Computed values

* Bi3 Nb1 O7 (C222<sub>1</sub>, no. 20), electrons: HSE06 + SOC highest power factor over relaxation time (with a coefficient of at least 100 microvolt per K, 300 K) 7.4 ×10¹⁰ W/(m K² s)
* Mg2 Sb2 Yb1 (P-3m1, no. 164), electrons: HSE06 + SOC highest power factor over relaxation time (300 K) 12 ×10¹⁰ W/(m K² s), highest power factor over relaxation time (600 K) 37 ×10¹⁰ W/(m K² s), highest power factor over relaxation time (900 K) 68 ×10¹⁰ W/(m K² s)
* HgGeS (Pmmn), electrons: HSE06 + SOC highest power factor over relaxation time (300 K) 10 ×10¹⁰ W/(m K² s), highest power factor over relaxation time (600 K) 33 ×10¹⁰ W/(m K² s), highest power factor over relaxation time (900 K) 58 ×10¹⁰ W/(m K² s)
* AgAlGe2O6 (C2/c), electrons: HSE06 + SOC highest power factor over relaxation time (300 K) 2.7 ×10¹⁰ W/(m K² s), highest power factor over relaxation time (600 K) 7.4 ×10¹⁰ W/(m K² s), highest power factor over relaxation time (900 K) 13 ×10¹⁰ W/(m K² s)
* Ba2BiInO6 (Fm-3m), electrons: r2SCAN + SOC (remark: The undoped crystal's own electrons and holes change the coefficient by 10 μV/K or more up to 10¹⁸ per cm³ at 300 K, up to 10¹⁹ at 600 K and up to 10¹⁹ at 900 K, and the second set's often at heavier doping and lower temperature too. Those values hang on the gap, and on giving electrons and holes the same relaxation time. r2SCAN usually makes a gap too narrow. HSE06 gives these bands a gap of 0.89 eV) highest power factor over relaxation time (300 K) 1.2 ×10¹⁰ W/(m K² s), highest power factor over relaxation time (600 K) 3.1 ×10¹⁰ W/(m K² s), highest power factor over relaxation time (900 K) 5.8 ×10¹⁰ W/(m K² s)
* ABW-type CsAlSiO<sub>4</sub>, holes: r2SCAN + SOC highest power factor over relaxation time (300 K) 20 ×10¹⁰ W/(m K² s), highest power factor over relaxation time (600 K) 25 ×10¹⁰ W/(m K² s), highest power factor over relaxation time (900 K) 26 ×10¹⁰ W/(m K² s)
* Mg1 O4 Sc2 (Fd-3m, no. 227), holes: HSE06 + SOC highest power factor over relaxation time (300 K) 25 ×10¹⁰ W/(m K² s), highest power factor over relaxation time (600 K) 48 ×10¹⁰ W/(m K² s), highest power factor over relaxation time (900 K) 58 ×10¹⁰ W/(m K² s)
* F1 K2 O10 Sc1 Si4 (I4/m, no. 87), holes: HSE06 + SOC highest power factor over relaxation time (300 K) 8.9 ×10¹⁰ W/(m K² s), highest power factor over relaxation time (600 K) 10 ×10¹⁰ W/(m K² s), highest power factor over relaxation time (900 K) 9.9 ×10¹⁰ W/(m K² s)
* Cd1 Mg5 S6 (C2/m, no. 12), holes: r2SCAN + SOC highest power factor over relaxation time (300 K) 25 ×10¹⁰ W/(m K² s), highest power factor over relaxation time (600 K) 50 ×10¹⁰ W/(m K² s), highest power factor over relaxation time (900 K) 69 ×10¹⁰ W/(m K² s)
* anti-bixbyite Mg<sub>3</sub>N<sub>2</sub>, holes: HSE06 + SOC highest power factor over relaxation time (300 K) 22 ×10¹⁰ W/(m K² s), highest power factor over relaxation time (600 K) 30 ×10¹⁰ W/(m K² s), highest power factor over relaxation time (900 K) 34 ×10¹⁰ W/(m K² s)
* luzonite-type Ga<sub>3</sub>AlAs<sub>4</sub>, electrons: HSE06 + SOC highest power factor over relaxation time (with a coefficient of at least 100 microvolt per K, 300 K) 5.8 ×10¹⁰ W/(m K² s), highest power factor over relaxation time (with a coefficient of at least 100 microvolt per K, 600 K) 35 ×10¹⁰ W/(m K² s)
* Mg4 N12 P6 Se1 (I-43m, no. 217), holes: r2SCAN + SOC (remark: The holes are so heavy that they may hop rather than move in bands, which the calculation assumes) highest power factor over relaxation time (300 K) 17 ×10¹⁰ W/(m K² s), highest power factor over relaxation time (600 K) 20 ×10¹⁰ W/(m K² s), highest power factor over relaxation time (900 K) 20 ×10¹⁰ W/(m K² s)
* Sr3As2 (Pnma), holes: HSE06 + SOC highest power factor over relaxation time (300 K) 4.6 ×10¹⁰ W/(m K² s), highest power factor over relaxation time (600 K) 12 ×10¹⁰ W/(m K² s), highest power factor over relaxation time (900 K) 17 ×10¹⁰ W/(m K² s)
* Cs2 P3 (Fmmm, no. 69), holes: HSE06 + SOC highest power factor over relaxation time (300 K) 4.1 ×10¹⁰ W/(m K² s), highest power factor over relaxation time (600 K) 12 ×10¹⁰ W/(m K² s), highest power factor over relaxation time (900 K) 19 ×10¹⁰ W/(m K² s)
* La2 O6 Pd1 Zn1 (P2<sub>1</sub>/c, no. 14), holes: r2SCAN + SOC highest power factor over relaxation time (300 K) 11 ×10¹⁰ W/(m K² s), highest power factor over relaxation time (600 K) 16 ×10¹⁰ W/(m K² s), highest power factor over relaxation time (900 K) 17 ×10¹⁰ W/(m K² s)
* Se1 Te1 Zn2 (I-42d, no. 122), electrons: r2SCAN + SOC highest power factor over relaxation time (with a coefficient of at least 100 microvolt per K, 900 K) 7.0 ×10¹⁰ W/(m K² s)
* As1 F7 Zn1 (Imma, no. 74), electrons: r2SCAN + SOC highest power factor over relaxation time (300 K) 3.5 ×10¹⁰ W/(m K² s), highest power factor over relaxation time (600 K) 9.6 ×10¹⁰ W/(m K² s), highest power factor over relaxation time (900 K) 17 ×10¹⁰ W/(m K² s)
* N2 Te1 Th2 (I4/mmm, no. 139), holes: r2SCAN + SOC highest power factor over relaxation time (300 K) 6.6 ×10¹⁰ W/(m K² s), highest power factor over relaxation time (600 K) 21 ×10¹⁰ W/(m K² s), highest power factor over relaxation time (900 K) 38 ×10¹⁰ W/(m K² s)
* B1 Ga7 N8 (Cm, no. 8), holes: HSE06 + SOC highest power factor over relaxation time (with a coefficient of at least 100 microvolt per K, 300 K) 12 ×10¹⁰ W/(m K² s)
* α-Zr<sub>2</sub>N<sub>2</sub>S, holes: HSE06 + SOC highest power factor over relaxation time (300 K) 2.8 ×10¹⁰ W/(m K² s), highest power factor over relaxation time (600 K) 8.8 ×10¹⁰ W/(m K² s), highest power factor over relaxation time (900 K) 19 ×10¹⁰ W/(m K² s)
* Ag1 K2 P1 (Cmcm, no. 63), holes: r2SCAN + SOC (remark: The undoped crystal's own electrons and holes change the coefficient by 10 μV/K or more up to 10¹⁸ per cm³ at 900 K, and the second set's often at heavier doping and lower temperature too. Those values hang on the gap, and on giving electrons and holes the same relaxation time. r2SCAN usually makes a gap too narrow. HSE06 gives these bands a gap of 1.83 eV) highest power factor over relaxation time (300 K) 13 ×10¹⁰ W/(m K² s), highest power factor over relaxation time (600 K) 23 ×10¹⁰ W/(m K² s), highest power factor over relaxation time (900 K) 30 ×10¹⁰ W/(m K² s)
* Mg1 Sn1 Te2 (R-3m, no. 166), electrons: r2SCAN + SOC (remark: The undoped crystal's own electrons and holes change the coefficient by 10 μV/K or more up to 10²⁰ per cm³ at 300 K, up to 10²⁰ at 600 K and up to 10²⁰ at 900 K, and the second set's often at heavier doping and lower temperature too. Those values hang on the overlap, and on giving electrons and holes the same relaxation time. r2SCAN can close a real gap. HSE06 gives these bands no gap) highest power factor over relaxation time (300 K) 16 ×10¹⁰ W/(m K² s), highest power factor over relaxation time (600 K) 51 ×10¹⁰ W/(m K² s), highest power factor over relaxation time (900 K) 93 ×10¹⁰ W/(m K² s)
* In4P6N12S (Cm), electrons: r2SCAN + SOC (remark: The undoped crystal's own electrons and holes change the coefficient by 10 μV/K or more up to 10¹⁹ per cm³ at 900 K, and the second set's often at heavier doping and lower temperature too. Those values hang on the gap, and on giving electrons and holes the same relaxation time. r2SCAN usually makes a gap too narrow. HSE06 gives these bands a gap of 1.52 eV) highest power factor over relaxation time (with a coefficient of at least 100 microvolt per K, 300 K) 6.2 ×10¹⁰ W/(m K² s)
* Ag1 Ga1 Se4 Zn2 (Pm, no. 6), electrons: r2SCAN + SOC (remark: The undoped crystal's own electrons and holes change the coefficient by 10 μV/K or more up to 10¹⁸ per cm³ at 300 K, up to 10¹⁹ at 600 K and up to 10¹⁹ at 900 K, and the second set's often at heavier doping and lower temperature too. Those values hang on the gap, and on giving electrons and holes the same relaxation time. r2SCAN usually makes a gap too narrow. HSE06 gives these bands a gap of 0.53 eV) highest power factor over relaxation time (300 K) 1.0 ×10¹⁰ W/(m K² s), highest power factor over relaxation time (600 K) 3.6 ×10¹⁰ W/(m K² s), highest power factor over relaxation time (900 K) 8.2 ×10¹⁰ W/(m K² s)